First-principles data

Task: estimate the r2SCAN+rVV10 result for Sr3As2 (tristrontium diarsenide) (#164).
Answer: vibrational free energy (50 K) 20 meV/atom, vibrational free energy (100 K) 13 meV/atom, vibrational free energy (200 K) -14 meV/atom, vibrational free energy (298 K) -53 meV/atom, vibrational free energy (600 K) -217 meV/atom and vibrational free energy (1000 K) -494 meV/atom

Q: What does DFT-r2SCAN give for Cu2ZnSiTe2S2 (#42)?
A: The vibrational free energy (50 K) is 33 meV/atom, the vibrational free energy (100 K) is 29 meV/atom, the vibrational free energy (200 K) is 9 meV/atom, the vibrational free energy (298 K) is -22 meV/atom, the vibrational free energy (600 K) is -157 meV/atom and the vibrational free energy (1000 K) is -396 meV/atom.

Q: What does DFT-r2SCAN give for MgTiIn2 (#123)?
A: The vibrational free energy (50 K) is 28 meV/atom, the vibrational free energy (100 K) is 24 meV/atom, the vibrational free energy (200 K) is 4 meV/atom, the vibrational free energy (298 K) is -27 meV/atom, the vibrational free energy (600 K) is -166 meV/atom and the vibrational free energy (1000 K) is -410 meV/atom.

Q: What does DFT-r2SCAN give for BaPdGe3 (I4mm)?
A: The vibrational free energy (50 K) is 23 meV/atom, the vibrational free energy (100 K) is 17 meV/atom, the vibrational free energy (200 K) is -7 meV/atom, the vibrational free energy (298 K) is -42 meV/atom, the vibrational free energy (600 K) is -196 meV/atom and the vibrational free energy (1000 K) is -459 meV/atom.

Q: What does r2SCAN+U give for MnCrF5 (#15)?
A: The vibrational free energy (50 K) is 53 meV/atom, the vibrational free energy (100 K) is 51 meV/atom, the vibrational free energy (200 K) is 38 meV/atom, the vibrational free energy (298 K) is 17 meV/atom, the vibrational free energy (600 K) is -85 meV/atom and the vibrational free energy (1000 K) is -278 meV/atom.

Q: What does r2SCAN+rVV10 give for Ba2MnTe3 (Pnma)?
A: The vibrational free energy (50 K) is 16 meV/atom, the vibrational free energy (100 K) is 8 meV/atom, the vibrational free energy (200 K) is -23 meV/atom, the vibrational free energy (298 K) is -66 meV/atom, the vibrational free energy (600 K) is -242 meV/atom and the vibrational free energy (1000 K) is -537 meV/atom.

Task: estimate the DFT-r2SCAN result for BaCO3 (barium carbonate) (#15).
Answer: vibrational free energy (50 K) 92 meV/atom, vibrational free energy (100 K) 90 meV/atom, vibrational free energy (200 K) 76 meV/atom, vibrational free energy (298 K) 55 meV/atom, vibrational free energy (600 K) -40 meV/atom and vibrational free energy (1000 K) -216 meV/atom

Q: What does DFT-r2SCAN give for CaSbF5 (#14)?
A: The vibrational free energy (50 K) is 44 meV/atom, the vibrational free energy (100 K) is 41 meV/atom, the vibrational free energy (200 K) is 27 meV/atom, the vibrational free energy (298 K) is 3 meV/atom, the vibrational free energy (600 K) is -111 meV/atom and the vibrational free energy (1000 K) is -321 meV/atom.